formula & symmetry & case & observed & theory & remark & result \\
\hline
In2SnSe & I-42d & evaluated at temperature T = 300 K & - & r2SCAN+rVV10 & - & median mean free path of heat-carrying phonons 97 nm; thermal-conductivity-weighted median phonon group velocity 1.7 km s⁻¹; median relaxation time τ of the heat carriers 58 ps \\
Tl3NpF7 & Cm & - & - & r2SCAN+U & - & ΔE_hull 3 meV per atom; density ρ 7.29 g/cm^3 \\
TiMnPt6 & P63/mmc & - & - & r2SCAN & - & DOS at E_F with SOC 0.81 per eV per atom; cohesive energy including spin-orbit coupling 5.53 eV/atom \\
LaCo4B4 & P42/n & (100) surface, ending in La over Co & - & r2SCAN & - & WF 2.08 eV \\
Ba10NiTi8NbO30 & I4/mmm & - & - & r2SCAN+U & - & bulk modulus under hydrostatic loading 134 GPa \\
Fr3FeH6 & Fm-3m & - & - & r2SCAN & - & magnetization M 0.10 μ_B/atom \\
Ca2V3O8 & P6_3 & - & - & r2SCAN+U & - & EFG tensor eigenvalue V_zz for V 1.84 ×10²¹ V/m²; asymmetry parameter of the electric field gradient at V 0.67; unsigned quadrupole coupling constant (QCC) of V 2.31 MHz; highest nuclear quadrupole resonance frequency of vanadium 0.472 MHz \\
LaNi2P2 & I4/mmm & biaxial ε_∥ = -1%, (001) plane & - & r2SCAN+SOC & - & DOS within ~0.2 eV of E_F 0.561 states/eV per atom; elastic strain energy -3.008 meV per atom; mean biaxial stress (tension positive) 1.530 GPa \\
baddeleyite-type HfO2 & - & Mn interstitial, under the most favorable growth conditions for the defect & - & r2SCAN with HSE06 band edges & further charges may be stable & formation energy (charge -2, Fermi level at VBM) 14.30 eV; formation energy (charge -3, Fermi level at VBM) 20.03 eV \\
zinc-blende AlSb & - & - & Debye temperature = 292 K (referred to 0 K) & r2SCANh & - & Debye temperature 303 K \\
BaSrAuSi3 & Fmmm & - & - & r2SCAN & - & plasma frequency ω_p 1.32 eV; Fermi velocity v_F (rms) 3.21 ×10⁵ m/s; λ × ρ_0 98.9 ×10⁻¹⁶ Ω m²; lowest plasma frequency ω_p 1.03 eV; maximum Drude plasma frequency 1.70 eV; ρλ product along the best axis 63.4 ×10⁻¹⁶ Ω m² \\
NiScS2 & P3m1 & - & - & r2SCAN & - & 450 nm reflectance 29 %; 550 nm reflectance 35 %; 633 nm reflectance 39 %; 650 nm reflectance 38 % \\